Formula & Symmetry & Functional & Remark & Result \\
\hline
silicon (Si) & Pm$\bar{3}$m, No. 221 & DFT-PBE & - & conventional cell volume 16.23 Å³; number of atoms in the cell 1 \\
Ti3Se4 & P63/m & SevenNet-l3i5 (machine-learned potential) & - & conventional cell volume 305.0 Å³; number of formula units Z 2 \\
GaBNAs & P3m1 & r2SCAN+rVV10 & - & conventional cell volume 56.29 Å³; number of atoms in the cell 4 \\
GaCo$_{2}$Y$_{2}$ & C2/c, No. 15 & MACE-MPA-0 (machine-learned potential) & - & conventional cell volume (Z = 4) 368.9 Å³ \\
chalcopyrite lithium aluminum telluride & - & DFT-r2SCAN & - & conventional cell volume 484.0 Å³; number of formula units Z 4; volume per atom 30.25 Å³ \\
CdCs$_{2}$H$_{4}$ & Pnma, No. 62 & DFT-r2SCAN & - & conventional cell volume (Z = 4) 658.3 Å³ \\
LaHBrI & P6$_{3}$mc, No. 186 & rVV10 & - & conventional cell volume 223.0 Å³; number of atoms in the cell 8 \\
Pt$_{8}$W & I4/mmm, No. 139 & DFT-PBEsol & - & conventional cell volume 270.6 Å³; number of atoms in the cell 18 \\
NiRuHfSi$_{2}$ & I$\bar{4}$m2, No. 119 & GAM & - & conventional cell volume 137.8 Å³; number of atoms in the cell 10 \\
SrAuAl4 & Cmcm & DFT-r2SCAN & - & conventional cell volume (24 atoms) 486.2 Å³ \\
Pd$_{2}$SrGe$_{2}$ & I4/mmm, No. 139 & DFT (LDA) & - & conventional cell volume (10 atoms) 189.0 Å³ \\
GaCsO$_{2}$ & Pbca, No. 61 & DFT-r2SCAN & - & conventional cell volume 1138 Å³; number of formula units Z 16 \\
wurtzite cadmium telluride & - & DFT-PBE & - & conventional cell volume 145.1 Å³; number of formula units Z 2 \\
PtCrTi$_{2}$ & Ama2, No. 40 & DFT-PBEsol & not the ground state & conventional cell volume 229.9 Å³; number of formula units Z 4 \\
Fe$_{3}$Sr$_{2}$BaO$_{9}$ & P$\bar{3}$m1, No. 164 & DFT-PBEsol & - & conventional cell volume 167.2 Å³; number of atoms in the cell 15 \\
InPS & P2$_{1}$/m, No. 11 & DFT-r2SCAN & - & conventional cell volume (Z = 2) 124.1 Å³ \\
HgCd$_{2}$MgTe$_{4}$ & P3m1, No. 156 & DFT-r2SCAN & - & conventional cell volume 279.9 Å³; number of atoms in the cell 8; volume per atom 34.98 Å³ \\
Ga2AlSb3 & C222 & PET-MAD-S 1.6+D3(BJ) (machine-learned potential) & - & conventional cell volume (24 atoms) 687.7 Å³ \\
Mn2PtZn & P4/mmm & DFT-PBE & - & conventional cell volume 58.00 Å³; number of formula units Z 1 \\
petzite AuAg$_{3}$Te$_{2}$ & - & r2SCAN+rVV10 & - & conventional cell volume 1114 Å³; number of formula units Z 8; volume per atom 23.21 Å³ \\
low cristobalite (silica) & - & DFT (LDA) & - & conventional cell volume 165.1 Å³; number of atoms in the cell 12 \\
Co$_{3}$Ni$_{3}$Te$_{2}$O$_{16}$ & Cm, No. 8 & r2SCAN+U & - & conventional cell volume (48 atoms) 493.0 Å³ \\
Au$_{5}$Mn & P$\bar{6}$2m, No. 189 & DFT-r2SCAN & - & conventional cell volume 103.5 Å³; number of atoms in the cell 6; volume per atom 17.24 Å³ \\
Pt3Cu3SnSb & Pmm2 & DFT-PBEsol & - & conventional cell volume 123.5 Å³; number of atoms in the cell 8 \\